PBEsol predicts that L10 iron palladium (P4/mmm) has an electron-phonon resistivity at 300 K along the direction of highest conductivity of 2.28 μΩ cm, an average current spin polarisation with electron–phonon scattering alone of 88 %, a magnitude of the mean phonon-limited current spin polarization of 88 % and a maximum current spin polarization in any direction (electron–phonon scattering only) of 90 %. LDA gives an isolated sheet of ordered InSe₀.₅S₀.₅ (P-3m1) (3 layers thick) an energy of cleavage of 0.20 J m-2. r2SCAN predicts that KHoTi₂O₆ (Pbcm) (remark: 4f levels left out) has a theoretical band-gap energy of 3.02 eV. r2SCAN predicts that RaBaPtTe (F-43m) has a volumetric mass density of 8.23 g/cm^3, a decomposition energy (negative if stable) of 226 meV/atom and an E_coh of 4.09 eV/atom. MACE-MPA-0 (machine-learned potential) predicts that RbKSn₂O₃ (R-3m) has a bulk modulus B0 of 23 GPa. PBE+D3(BJ) gives fluorite-type SrCl2 (Fm-3m) (+3% biaxial strain in the (001) plane, other dimensions held) a strain energy Es of 13.27 meV/atom and an average in-plane stress (σxx + σyy)/2 (tensile > 0) of 2.376 GPa. r2SCAN predicts that Sc₂Mn₃Al₄ (I4/mmm) has a volumetric mass density of 4.09 g/cm^3, an E_coh of 3.90 eV/atom and a density of states at the Fermi energy of 0.38 per eV per atom. HSE06 predicts that AlSeBr (P2₁/c) has a theoretical smallest direct gap of 4.61 eV.